First-principles data

r2SCAN+U predicts that Tl3CuO2 (P41212) has a magnetic moment of 0.00 μB/formula unit.

DFT (r2SCAN) predicts that Ca4SnTe5 (P-3m1) has a magnetic moment of 0.00 μB/formula unit.

DFT (r2SCAN) gives Sc2CoGa (P4/mmm) a magnetic moment of 0.00 μB/formula unit.

HSE06+D3 gives Zn2GeSiAs4 (I-42m) a magnetic moment of 0.00 μB/formula unit.

DFT (r2SCAN) predicts that LaCu2O4 (I41/a) (remark: other calculations of this phase find no net moment) has a magnetic moment of 1.00 μB/formula unit.

DFT (r2SCAN) predicts that InSn2TeSe2 (Imm2) has a magnetic moment of 0.00 μB/formula unit.

AM05 gives Pd2HfIn (Fm-3m) a magnetic moment of 0.00 μB/formula unit.

hybrid DFT (HSE06) gives Ba3Fe3SbSi2O14 (P321) (remark: the magnetic order is undecided) a magnetic moment of 5.00 μB/formula unit.

DFT (PBE) predicts that BaCaP2S6 (P21) has a magnetic moment of 0.00 μB/formula unit.

DFT (PBEsol) gives LaErCu2Si2 (P-3m1) (remark: another spin order may be lower) a magnetic moment of 2.71 μB/formula unit.

AM05 gives CoNi2Fe2 (R3m) (remark: another spin order may be lower) a magnetic moment of 7.88 μB/formula unit.

r2SCAN+rVV10 predicts that CeP2Se6 (P42/m) has a magnetic moment of 0.00 μB/formula unit.

r2SCAN+rVV10 predicts that RaBiO2Br (Cmcm) has a magnetic moment of 0.00 μB/formula unit.

DFT (r2SCAN) predicts that FePt8 (I4/mmm) has a magnetic moment of 5.93 μB/formula unit.

DFT (r2SCAN) gives Pt5Ge2 (C2/c) a magnetic moment of 0.00 μB/formula unit.

RPBE gives Cr2PAs (P-6m2) (remark: another spin order may be lower) a magnetic moment of 4.71 μB/formula unit.

DFT (r2SCAN) predicts that Ca2CuNbO6 (P21/c) has a magnetic moment of 0.00 μB/formula unit.

r2SCAN+rVV10 gives Nb2Mo2Se5Te3 (P3m1) (remark: another spin order may be lower) a magnetic moment of 1.72 μB/formula unit.

DFT (r2SCAN) predicts that NaTi2TaN4 (R3m) has a magnetic moment of 0.00 μB/formula unit.

DFT-LDA gives Ir4CoAl5 (P4/mmm) a magnetic moment of 0.00 μB/formula unit.

DFT (r2SCAN) predicts that LaCoNi4 (Cmmm) has a magnetic moment of 3.21 μB/formula unit.

r2SCAN+rVV10 gives TbBiTe3 (R3m) (remark: 4f moments left out) a magnetic moment of 0.00 μB/formula unit.

DFT (r2SCAN) gives Hf4CuSi3 (Pmm2) a magnetic moment of 0.00 μB/formula unit.

r2SCAN+U+rVV10 predicts that Rb2TlTiI6 (P-1) has a magnetic moment of 0.00 μB/formula unit.

DFT (r2SCAN) gives LiRuRhSb (P4/nmm) a magnetic moment of 0.00 μB/formula unit.

r2SCAN+U+rVV10 gives Rb3LiV2Cl9 (C2/m) a magnetic moment of 0.00 μB/formula unit.

DFT (r2SCAN) predicts that Cr3VS6 (Imm2) has a magnetic moment of 11.0 μB/formula unit.

DFT (r2SCAN) predicts that SrRhAsH (P4/nmm) has a magnetic moment of 0.00 μB/formula unit.

DFT (r2SCAN) gives CrWTiHf2N5 (Imm2) (remark: doubtful; another spin order may be lower) a magnetic moment of 2.09 μB/formula unit.

r2SCAN+rVV10 predicts that Ac4Pt3Te (P63/mmc) has a magnetic moment of 0.00 μB/formula unit.

DFT (r2SCAN) gives Co3Fe2VO8 (R-3m) (remark: another spin order may be lower) a magnetic moment of 0.81 μB/formula unit.

PBE+U predicts that VAlO3 (R-3) has a magnetic moment of 0.00 μB/formula unit.